{"formula": "Ca4Ga2Al(10-11)", "sg": "R-3m", "case": "d_slab = 4.4 Å", "xc": "r²SCAN", "work function [eV]": 2.2}
{"formula": "K4Na3LiSi8", "sg": "P2_1/c", "xc": "r²SCAN", "density [g/cm³]": 1.71, "energy above competing phases [meV/atom]": 31, "cohesive energy [eV/atom]": 2.95}